First-principles data

| crystal | space group | method | remark | enthalpy of formation [eV per atom] |
|---|---|---|---|---|
| Ca₂AuBi | P4/mmm | r2SCAN+rVV10 | - | -0.84 |
| CuAuIn₄ | P4/mmm | HSE06 | doubtful: it includes the strain energy of another functional's geometry | -0.16 |
| Pd₅SnBi | P4/mmm | r2SCAN | - | -0.33 |
| RbTl₂VBr₈ | P2/m | r2SCAN+rVV10 | - | -1.02 |